Computed values

La2W4Pb2SiGeC2 [I4mm] by MACE-MPA-0 (machine-learned potential) => elastic constant C44 56.14 GPa, ω_max(Γ) of the simulation cell 696.9 cm⁻¹, energy relative to the composition-weighted average of La2W4SiGe3C2 and La2W4Pb3SiC2 in their I4mm forms -29.77 meV atom⁻¹, isotropic Poisson ratio (VRH) 0.308, polycrystalline longitudinal sound velocity 4.583 km s⁻¹, polycrystalline transverse sound velocity 2.415 km s⁻¹